DFT results

When ZnTe [P6₃mc] is calculated with DFT (PBE), the volume of the conventional unit cell is 490.2 Å³ and the number of formula units Z is 8.
When NaLiMgSe2 [P3m1] is calculated with DFT (PBEsol), the volume of the conventional unit cell is 109.7 Å³, the number of formula units Z is 1 and the volume per atom is 21.94 Å³.
When V₃Zn₄ [P6/mmm] is calculated with PET-MAD-S 1.6 (machine-learned potential), the volume of the conventional unit cell is 98.35 Å³ and the number of formula units Z is 1.
When Zr₈Fe₂Pd [C2/m] is calculated with r2SCAN meta-GGA, the volume of the conventional unit cell is 442.4 Å³ and the number of formula units Z is 2.
We ran r2SCAN meta-GGA on Sr₂TmReO₆ [Fm3̄m] and found that its volume of the conventional unit cell (40 atoms) is 551.2 Å³ and its volume per atom is 13.78 Å³.
We ran r2SCAN+rVV10 on Li₃AlS₃ [P1] and found that its volume of the conventional unit cell (14 atoms) is 248.6 Å³.
When MgZn₃C₄N₈ [C2] is calculated with r2SCAN meta-GGA, the volume of the conventional unit cell is 423.4 Å³, the number of atoms in the cell is 32 and the volume per atom is 13.23 Å³.
When Fe2P-type Pd₂Ge is calculated with SOGGA11, the volume of the conventional unit cell (Z = 3) is 140.1 Å³ and the volume per atom is 15.56 Å³.
We ran r2SCAN meta-GGA on Na₃(CN₂)(N₃) [Pm3̄m] and found that its volume of the conventional unit cell is 365.9 Å³, its number of atoms in the cell is 27 and its volume per atom is 13.55 Å³.
When LiBO₂ [Pna2₁] is calculated with DFT (PBE), the volume of the conventional unit cell (16 atoms) is 117.9 Å³.
We ran r2SCAN+rVV10 on KNaBiAs [P2₁/c] and found that its volume of the conventional unit cell is 502.6 Å³ and its number of formula units Z is 4.
When Ca3RhSb2 [Pnma] is calculated with r2SCAN+rVV10, the volume of the conventional unit cell (24 atoms) is 651.4 Å³ and the volume per atom is 27.14 Å³.
When Ca2RuSnO6 [I4/m] is calculated with MACE-MPA-0 (machine-learned potential) (remark: not the ground state), the volume of the conventional unit cell (20 atoms) is 250.5 Å³ and the volume per atom is 12.53 Å³.
We ran vdW-DF-cx on FeIr₃ [Pm3̄m] (remark: not the ground state) and found that its volume of the conventional unit cell is 54.26 Å³ and its number of atoms in the cell is 4.
When Ta₃Nb₅N₆ [Amm2] is calculated with HSEsol, the volume of the conventional unit cell is 321.1 Å³, the number of atoms in the cell is 28 and the volume per atom is 11.47 Å³.
When Zr2TaVGe2 [Immm] is calculated with DFT (PBEsol), the volume of the conventional unit cell (12 atoms) is 206.9 Å³.